DFT results

## BaZnAsH [P3m1]
r2SCAN results
total spin moment: 0.00 μB/formula unit

## ThBiTe [P4/nmm]
r2SCAN results
total magnetic moment: 0.00 μB/formula unit

## Be2Zn2MgTe5 [P-4m2]
r2SCAN+rVV10 results
net moment: 0.00 μB/formula unit

## Ga2Mg3Ba [C2/m]
r2SCAN results
net magnetic moment: 0.00 μB/formula unit

## Ga7Mg2Li7O16 [P2/m]
r2SCAN results
net magnetic moment per formula unit: 0.00 μB

## Zn3MgO4 [P-43m]
r2SCAN results
magnetic moment: 0.00 μB/formula unit

## Pt6NiGe [P4/mmm]
WC results
net magnetic moment: 0.00 μB per formula unit

## CrF5 [C2/m]
LDA results
remark: another spin order may be lower
net magnetic moment: 1.00 μB/formula unit